Computed values

Crystal	Symmetry	Case	Functional	Heat of solution of Cu [eV]	Heat of solution of Cu at saturation [eV]	Change of volume by one atom of Cu [Å³]	Excess of the heat at saturation over that from the element [eV]
hexagonal scandium tantalum tungsten carbide (ScTaW2C4)	P6_3mc	dilute Cu impurity	PBEsol	3.38	3.38	9.7	0.00
Co2TiGa	Fm-3m	dilute Cu solute	r2SCAN	0.17	0.17	-2.1	0.00
orthorhombic tantalum niobium carbide (TaNbC)	Pca2_1	dilute Cu impurity	r2SCAN	2.65	2.65	-3.2	0.00
cubic TlPb7 intermetallic	Fm-3m	dilute Cu impurity	r2SCAN	1.07	1.07	-9.7	0.00